DFT results

r2SCAN run on CuPtRhTi in Pmmm, no. 47 finished: minimum platinum–copper bond distance d_min = 2.62 Å, minimum titanium–rhodium bond distance d_min = 2.62 Å
r²SCAN+U+rVV10 run on Cl6InV2 in P-31m, no. 162 finished: minimum vanadium–chlorine bond distance d_min = 2.47 Å, minimum indium–chlorine bond distance d_min = 2.82 Å
r2SCAN run on Ba3LaSr12 in P4/mmm, no. 123 finished: minimum strontium–lanthanum bond distance d_min = 4.06 Å, Sr–Sr nearest-neighbor distance = 4.06 Å, minimum barium–strontium bond distance d_min = 4.19 Å
r²SCAN+rVV10 run on Cs2HKTe in P4/mmm, no. 123 finished: minimum potassium–hydrogen bond distance d_min = 2.75 Å, minimum cesium–hydrogen bond distance d_min = 2.89 Å, minimum cesium–tellurium bond distance d_min = 4.00 Å
r²SCAN+rVV10 run on gold diantimonide in Pnnm, no. 58 finished: minimum gold–antimony bond distance d_min = 2.76 Å
r2SCAN run on AcAgMo2O8 in P-3m1 finished: minimum molybdenum–oxygen bond distance d_min = 1.71 Å, minimum actinium–oxygen bond distance d_min = 2.49 Å, minimum silver–oxygen bond distance d_min = 2.55 Å
r2SCAN run on Ag3Al5Ba in Cmcm, no. 63 finished: minimum silver–aluminum bond distance d_min = 2.57 Å, minimum barium–silver bond distance d_min = 3.55 Å
r²SCAN+rVV10 run on RbK3U2Te6 in C2/m finished: minimum uranium–tellurium bond distance d_min = 3.08 Å, minimum potassium–tellurium bond distance d_min = 3.36 Å, minimum rubidium–tellurium bond distance d_min = 3.46 Å
r2SCAN run on double perovskite strontium iron rhenium oxide in I4/m, no. 87 finished: minimum rhenium–oxygen bond distance d_min = 1.94 Å, minimum iron–oxygen bond distance d_min = 2.02 Å, minimum strontium–oxygen bond distance d_min = 2.63 Å
r2SCAN run on BiLaPd2Sb in P4/nmm, no. 129 finished: minimum palladium–antimony bond distance d_min = 2.57 Å, minimum palladium–bismuth bond distance d_min = 2.81 Å, minimum lanthanum–palladium bond distance d_min = 3.40 Å
r2SCAN run on La2Mg5Zn12 in R-3m, no. 166 finished: Zn–Zn nearest-neighbor distance = 2.61 Å, minimum magnesium–zinc bond distance d_min = 2.69 Å, Mg–Mg nearest-neighbor distance = 2.75 Å, minimum lanthanum–zinc bond distance d_min = 3.25 Å
r2SCAN run on BaCu2Si2 in Cmcm, no. 63 finished: minimum copper–silicon bond distance d_min = 2.35 Å, minimum barium–silicon bond distance d_min = 3.29 Å
r²SCAN+U run on Cu3ZnNi4O12 in Im-3 finished: minimum copper–oxygen bond distance d_min = 1.84 Å, minimum nickel–oxygen bond distance d_min = 1.91 Å, minimum zinc–oxygen bond distance d_min = 2.51 Å
r²SCAN+rVV10 run on BaCe3S6 in P2_1/m, no. 11 finished: minimum cerium–sulfur bond distance d_min = 2.74 Å, minimum barium–sulfur bond distance d_min = 3.19 Å
r2SCAN run on Y2MnGe3 in Pmm2 finished: minimum manganese–germanium bond distance d_min = 2.41 Å, Ge–Ge nearest-neighbor distance = 2.46 Å, minimum yttrium–germanium bond distance d_min = 3.13 Å
r2SCAN run on C4NZr5 in Immm, no. 71 finished: minimum zirconium–carbon bond distance d_min = 2.31 Å, minimum zirconium–nitrogen bond distance d_min = 2.34 Å
r²SCAN+rVV10 run on chromium phosphorus tetrasulfide in C2/m, no. 12 finished: minimum phosphorus–sulfur bond distance d_min = 2.21 Å, minimum chromium–sulfur bond distance d_min = 2.36 Å
r²SCAN+rVV10 run on C20H32O6 in C2, no. 5 finished: minimum carbon–hydrogen bond distance d_min = 1.09 Å, minimum carbon–oxygen bond distance d_min = 1.21 Å, C–C nearest-neighbor distance = 1.34 Å
r2SCAN run on Mo3Nb2W6 in C2/m, no. 12 finished: minimum tungsten–molybdenum bond distance d_min = 2.72 Å, W–W nearest-neighbor distance = 2.72 Å, Mo–Mo nearest-neighbor distance = 2.76 Å, Nb–Nb nearest-neighbor distance = 2.76 Å
r2SCAN run on AlNi6V3 in P2_1/m, no. 11 finished: Ni–Ni nearest-neighbor distance = 2.43 Å, minimum nickel–aluminum bond distance d_min = 2.44 Å, minimum vanadium–nickel bond distance d_min = 2.44 Å, V–V nearest-neighbor distance = 2.48 Å
r2SCAN run on Al5Bi3S12 in Ia-3d, no. 230 finished: minimum aluminum–sulfur bond distance d_min = 2.25 Å, minimum bismuth–sulfur bond distance d_min = 2.91 Å
r²SCAN+rVV10 run on Br6HfPu in C2/m, no. 12 finished: minimum hafnium–bromine bond distance d_min = 2.61 Å, minimum plutonium–bromine bond distance d_min = 2.91 Å
r2SCAN run on AgCdCl4Cu in Imma, no. 74 finished: minimum copper–chlorine bond distance d_min = 2.47 Å, minimum silver–chlorine bond distance d_min = 2.52 Å, minimum cadmium–chlorine bond distance d_min = 2.64 Å
r2SCAN run on AlF6Sc in R-3, no. 148 finished: minimum aluminum–fluorine bond distance d_min = 1.80 Å, minimum scandium–fluorine bond distance d_min = 2.01 Å